Calculated properties

Calculations on the point defect Pt_Si in β-trisilicon tetranitride in P6_3/m (growth conditions giving the lowest defect formation energy) with r²SCAN with HSE06 band edges yield an E_form at the VBM (q = -4) of 21.40 eV.

Calculations on the point defect K_Ba in Ba2Mg3F10 in C2/m (4i, frac. coords. 0.11 0 0.72, growth conditions minimizing the defect's E_form) with r²SCAN with HSE06 band edges (remark: further charges may be stable) yield an E_form at the VBM (q = 0) of 0.61 eV and an E_form at the VBM (q = -1) of 3.13 eV.

Calculations on interstitial H in wurtzite InP in P63mc (in the growth that favours it most) with r²SCAN+rVV10 with HSE06 band edges yield an E_form at the VBM (q = +1) of 0.96 eV and an E_form at the VBM (q = -1) of 3.23 eV.

With r²SCAN+rVV10 with HSE06 band edges, we obtain for the point defect V_Ga in Ga2Se5 in C2/m (growth conditions giving the lowest defect formation energy) (remark: By its imaginary polar vibration the perfect crystal would distort at 0 K, and these numbers are for the undistorted form) an E_form at the VBM (q = -3) of 3.14 eV.

Calculations on the point defect F_Se in ordered CaSe0.2S0.8 in C2/m (growth conditions giving the lowest defect formation energy) with r²SCAN with HSE06 band edges yield an E_form at the VBM (q = +1) of -2.00 eV and an E_form at the VBM (q = 0) of 1.19 eV.

With r²SCAN+rVV10 with HSE06 band edges, we obtain for Te vacancy in tetradymite (Bi2Te2S) in R-3m (in the growth that favours it most) (remark: further charges may be stable) an E_form at the VBM (q = +2) of 0.15 eV, an E_form at the VBM (q = +1) of 0.90 eV and an E_form at the VBM (q = 0) of 1.31 eV.

With r²SCAN with HSE06 band edges, we obtain for the point defect Ho_Mg in magnesium orthotellurate in R3 (3a site, fractional coordinates 0, 0, 0.49, growth limit where the defect forms most readily) (remark: further charges may be stable) an E_form at the VBM (q = +1) of -2.11 eV and an E_form at the VBM (q = -1) of 7.07 eV.

Calculations on the point defect La_Sr in Sr3Ga4O9 in P-1 (2i, frac. coords. 0.06 0.05 0.19, growth conditions minimizing the defect's E_form) with r²SCAN with HSE06 band edges (remark: further charges may be stable) yield an E_form at the VBM (q = +1) of -3.29 eV.

With r²SCAN with HSE06 band edges, we obtain for the point defect S_P in Ba3Si4P6 in P2_1/m (4f (0.29, 0.0, 0.18), growth limit minimizing the defect's ΔHf) an E_form at the VBM (q = +1) of 0.15 eV and an E_form at the VBM (q = 0) of 1.22 eV.

With r²SCAN+rVV10 with HSE06 band edges, we obtain for the point defect In_Cd in ordered Cd0.75Zn0.25Te in I-42m (4d (0, 0.5, 0.25), growth limit minimizing the defect's ΔHf) an E_form at the VBM (q = +1) of -0.76 eV, an E_form at the VBM (q = 0) of 0.93 eV and an E_form at the VBM (q = -1) of 2.73 eV.

With r²SCAN with HSE06 band edges, we obtain for the point defect Mo_As in tilasite (CaMg(AsO4)F) (growth conditions giving the lowest defect formation energy) an E_form at the VBM (q = +1) of -3.29 eV, an E_form at the VBM (q = 0) of 1.25 eV and an E_form at the VBM (q = -1) of 7.24 eV.

Calculations on the point defect Si_Al in monoclinic GaAlO3 (growth conditions giving the lowest defect formation energy) with r²SCAN with HSE06 band edges (remark: further charges may be stable) yield an E_form at the VBM (q = +1) of -2.19 eV.

Calculations on the point defect N_O in cubic zirconium oxide sulfide (growth conditions giving the lowest defect formation energy) with r²SCAN with HSE06 band edges yield an E_form at the VBM (q = +1) of 1.92 eV, an E_form at the VBM (q = 0) of 1.82 eV and an E_form at the VBM (q = -1) of 2.62 eV.

Calculations on the point defect Al_Ti in PZT 25/75 in I4mm (4b lattice site, (x, y, z) = (0, 0.5, 0.27), growth limit where this defect forms most easily) with r²SCAN with HSE06 band edges (remark: further charges may be stable) yield an E_form at the VBM (q = +1) of 1.57 eV and an E_form at the VBM (q = -1) of 1.70 eV.

With r²SCAN with HSE06 band edges, we obtain for the point defect V_S in perovskite calcium zirconium sulfide in Pnma (Wyckoff 4c, x = 0.46, y = 0.25, z = 0.63, in the chemical potential limit that most favors the defect) (remark: further charges may be stable) an E_form at the VBM (q = +2) of -1.49 eV, an E_form at the VBM (q = +1) of 0.52 eV and an E_form at the VBM (q = 0) of 2.54 eV.

Calculations on Sc vacancy in Sc2GeSe4 in Fd-3m (in the growth that favours it most) with r²SCAN+rVV10 with HSE06 band edges yield an E_form at the VBM (q = 0) of 1.10 eV, an E_form at the VBM (q = -1) of 1.12 eV and an E_form at the VBM (q = -3) of 1.71 eV.

Calculations on the point defect V_F in TeOF2 in P2_1 (2a site, fractional coordinates 0.14, 0.82, 0.75, growth limit where the defect forms most readily) with r²SCAN+rVV10 with HSE06 band edges (remark: further charges may be stable) yield an E_form at the VBM (q = +1) of -2.55 eV.

Calculations on the point defect H_i in Ag2MgSiSe3S in Cm (growth conditions giving the lowest defect formation energy) with r²SCAN with HSE06 band edges yield an E_form at the VBM (q = +1) of 0.72 eV, an E_form at the VBM (q = 0) of 2.58 eV and an E_form at the VBM (q = -1) of 2.93 eV.

With r²SCAN+rVV10 with HSE06 band edges, we obtain for As on In's site in In7AlAs8 in F-43m (site 4a at 0 0 0, in the growth that favours it most) (remark: further charges may be stable) an E_form at the VBM (q = +1) of 0.65 eV and an E_form at the VBM (q = 0) of 1.26 eV.

With r²SCAN with HSE06 band edges, we obtain for the point defect H_i in LuBi(BO3)2 in R-3 (growth conditions giving the lowest defect formation energy) an E_form at the VBM (q = +1) of -1.13 eV and an E_form at the VBM (q = -1) of 4.95 eV.

With r²SCAN with HSE06 band edges, we obtain for F on O's site in rhombohedral Ca3SiO5 in R3m (site 3a at 0 0 0.94, in the growth that favours it most) (remark: further charges may be stable; The perfect crystal gains by a distortion that a defect or a carrier set off in another calculation, so it is probably unstable at 0 K, and these numbers are for the undistorted form) an E_form at the VBM (q = +1) of -3.56 eV.

With r²SCAN with HSE06 band edges, we obtain for the point defect V_Y in cubic yttrium(III) oxide (8a site, fractional coordinates 0, 0, 0, growth limit where the defect forms most readily) an E_form at the VBM (q = +1) of 5.77 eV, an E_form at the VBM (q = 0) of 6.84 eV, an E_form at the VBM (q = -2) of 9.16 eV and an E_form at the VBM (q = -3) of 11.15 eV.

Calculations on the point defect Cu_i in Au2(SeO3)2(SeO4) in Cmc2_1 (equilibrated with the crystal's decomposition phases) with r²SCAN+rVV10 with HSE06 band edges (remark: further charges may be stable) yield an E_form at the VBM (q = +2) of -1.16 eV and an E_form at the VBM (q = +1) of -0.20 eV.

Calculations on the point defect V_S in Mg2HgCdS4 in I-42m (growth conditions giving the lowest defect formation energy) with r²SCAN with HSE06 band edges (remark: further charges may be stable) yield an E_form at the VBM (q = +2) of -0.34 eV, an E_form at the VBM (q = +1) of 1.42 eV and an E_form at the VBM (q = 0) of 2.12 eV.